Calculated properties

La$_{2}$InSbO$_{7}$ [No. 74] was studied in DFT (r2SCAN), where its lattice vibrational entropy at 50 K equals 16 J/(mol K), its lattice vibrational entropy at 100 K equals 62 J/(mol K), its lattice vibrational entropy at 200 K equals 157 J/(mol K), its lattice vibrational entropy at 298 K equals 238 J/(mol K), its lattice vibrational entropy at 600 K equals 407 J/(mol K) and its lattice vibrational entropy at 1000 K equals 541 J/(mol K).
nickel chromium sulfide (NiCr$_{2}$S$_{4}$) [No. 12] was studied in DFT (r2SCAN), where its lattice vibrational entropy at 50 K equals 8.4 J/(mol K), its lattice vibrational entropy at 100 K equals 39.9 J/(mol K), its lattice vibrational entropy at 200 K equals 113.4 J/(mol K), its lattice vibrational entropy at 298 K equals 171.5 J/(mol K), its lattice vibrational entropy at 600 K equals 285.6 J/(mol K) and its lattice vibrational entropy at 1000 K equals 373.1 J/(mol K).